Computed values

Sc4Sb2AsTe (space group Cmmm, no. 65) was studied in PBEsol, where its unit cell volume (Z = 2) equals 372.3 Å³ and its volume per atom equals 23.27 Å³. Within HSE06, Pd5ZnAs (space group P4/mmm, no. 123) is found to have a volume of the conventional unit cell of 107.6 Å³ and a number of formula units Z of 1. Within PBEsol+D3(BJ), MgZnGe2As4 (space group Pc, no. 7) is found to have a volume of the unit cell of 374.8 Å³ and a number of formula units Z of 2. LiNbO3-type InFeO3 (space group R3c) was studied in MACE-MPA-0 (machine-learned potential) (remark: not the ground state), where its unit cell volume (hexagonal axes, 30 atoms) equals 355.7 Å³ and its volume per atom equals 11.86 Å³.